| formula | theory | remark | result |
|---|---|---|---|
| Cu6Sn5 with Ag on 6 of 12 Cu sites | DFT-r2SCAN | - | volume change vs. the unreacted elements -1.71 %; heat of formation 0.00785 eV/atom; decomposition energy (compound minus competing phases) 0.041 eV/atom |
| Ag9In4 with Au on 7 of 36 Ag sites and Al on 3 of 16 In sites | DFT-r2SCAN | it fails the test of stability | volume change vs. the unreacted elements -4.95 %; heat of formation -0.1035 eV/atom; decomposition energy (compound minus competing phases) 0.045 eV/atom |
| Au7In3 | DFT-r2SCAN | - | volume change vs. the unreacted elements -4.80 %; heat of formation -164 kJ/mol; decomposition energy (compound minus competing phases) -3.4 kJ/mol |
| co-substituted Ni2In (Cu on 3/16 Ni sites, Pb on 4/8 In sites) | DFT-r2SCAN | it fails the test of stability | volume change vs. the unreacted elements -11.6 %; heat of formation 0.0698 eV/atom; decomposition energy (compound minus competing phases) 0.15 eV/atom |